DFT results

1. LuB6 (space group Pm-3m): GGA-PBEsol cell volume (Z = 1) 66.89 Å³, volume per atom 9.555 Å³
2. MnFe₆Ge (space group P6̄m2, no. 187): SevenNet-0 (machine-learned potential) cell volume 91.37 Å³, number of atoms in the cell 8
3. KNaCaSn (space group F-43m): BLYP+D3(BJ) cell volume 445.9 Å³, number of atoms in the cell 16, volume per atom 27.87 Å³
4. CaUSi₄ (space group C2/c, no. 15): SevenNet-0 (machine-learned potential) cell volume 919.6 Å³, number of atoms in the cell 48
5. CrMnV2O7 (space group C2): GGA-PBEsol cell volume 256.9 Å³, number of formula units Z 2, volume per atom 11.68 Å³
6. CsAgC₂ (space group P4/mmm, no. 123): rev-vdW-DF2 cell volume (4 atoms) 122.0 Å³, volume per atom 30.51 Å³
7. BaCaZn₂Sn₂ (space group Imm2, no. 44): GGA-PBEsol cell volume 660.3 Å³, number of formula units Z 4, volume per atom 27.51 Å³
8. Ti₂Ta₂W₂C₃ (space group C2/m, no. 12): r²SCAN cell volume 234.2 Å³, number of formula units Z 2
9. Bi₂ZnS₄ (space group I4̄2d, no. 122): PBE+D3 cell volume 729.8 Å³, number of atoms in the cell 28
10. Ti₃Cu₂ (space group I4/mmm, no. 139): LDA cell volume 138.3 Å³, number of atoms in the cell 10
11. Bi₄S₃Se₃ (space group C2/m, no. 12): MACE-MPA-0+D3(BJ) (machine-learned potential) cell volume 540.2 Å³, number of formula units Z 2
12. CdB2PbO6 (space group R-3): GGA-PBEsol cell volume (hexagonal axes) 338.8 Å³, number of formula units Z 3
13. BaSrZrTiO₆ (space group Pmm2, no. 25): rigid-ion Morse (force field) (remark: doubtful) cell volume (10 atoms) 134.9 Å³
14. Al₅BN₆ (space group P3m1, no. 156): r²SCAN cell volume (12 atoms) 116.4 Å³
15. WIr (space group P4/mmm, no. 123): PET-OMat-S (machine-learned potential) cell volume (2 atoms) 30.37 Å³
16. Co₂RhSi (space group Cmcm, no. 63): r²SCAN cell volume 189.1 Å³, number of atoms in the cell 16
17. PtNi₂ (space group Immm, no. 71): EAM (force field) cell volume 70.83 Å³, number of atoms in the cell 6, volume per atom 11.81 Å³
18. rock salt germanium telluride: GGA-PBEsol cell volume 204.6 Å³, number of atoms in the cell 8, volume per atom 25.57 Å³
19. Pd3Si2S6 (space group R-3m): rev-vdW-DF2 cell volume (hexagonal axes, 33 atoms) 886.1 Å³
20. HgCdSSe (space group R3m, no. 160): PET-MAD-S 1.6 (machine-learned potential) cell volume (hexagonal axes) 329.9 Å³, number of formula units Z 3, volume per atom 27.49 Å³
21. Ti₂Be₁₇ (space group R3̄m, no. 166): r²SCAN cell volume (hexagonal axes) 499.3 Å³, number of formula units Z 3
22. TiMoB2 (space group Amm2): GGA-PBE cell volume (8 atoms) 82.64 Å³, volume per atom 10.33 Å³
23. monoclinic indium monoselenide: MACE-MPA-0+D3(BJ) (machine-learned potential) cell volume (8 atoms) 211.0 Å³
24. MgO (magnesium oxide): r²SCAN cell volume 73.77 Å³, number of atoms in the cell 8
25. MoTi3Nb2N6 (space group P4/mmm): GGA-PBEsol cell volume (12 atoms) 118.0 Å³
26. TiVO3 (space group R3c): GGA-PBE cell volume (hexagonal axes, Z = 6) 308.7 Å³
27. N₂S₃Cl₂ (thiodithiazyl dichloride) (space group P2₁, no. 4): r2SCAN+D4 cell volume (Z = 2) 299.7 Å³, volume per atom 21.41 Å³
28. Rb₂AuHCl₆ (space group I4/mmm, no. 139): r2SCAN+rVV10 cell volume (Z = 2) 516.8 Å³
29. NaMn₂SbTe (space group P4/nmm, no. 129): r2SCAN+rVV10 cell volume 260.2 Å³, number of formula units Z 2, volume per atom 26.02 Å³
30. CrHfAs₂ (space group P3̄m1, no. 164): r2SCAN+rVV10 cell volume (4 atoms) 73.07 Å³
31. RbRuO₃ (space group R3̄m, no. 166): GGA-PBEsol cell volume (hexagonal axes, 30 atoms) 450.6 Å³, volume per atom 15.02 Å³
32. Na₆MnS₄ (space group P6₃mc, no. 186): r²SCAN cell volume 480.7 Å³, number of atoms in the cell 22